Simulation summary

YbCd3O4 (Cmmm) / r²SCAN / calculated band gap with spin-orbit coupling 0.00 eV
trigonal ZnCuYP2 (P3m1) / HSE / calculated band gap 0.49 eV